First-principles data

Crystal; Symmetry; Case; Method; Remark; Seebeck coefficient at 600 K (doping 1e+18 per cm³) [μV/K]; Seebeck coefficient at 600 K (doping 1e+19 per cm³) [μV/K]; Seebeck coefficient at 600 K (doping 1e+20 per cm³) [μV/K]; Seebeck coefficient at 600 K (doping 1e+21 per cm³) [μV/K]
Sc4Zr3O12; P1; holes; r2SCAN with spin–orbit coupling; The holes are so heavy that they may hop rather than move in bands, which the calculation assumes; 782; 584; 386; 187
monoclinic ordered ZnSiAs0.5P1.5; C2, no. 5; electrons; r2SCAN with spin–orbit coupling; -; -581; -384; -198; -68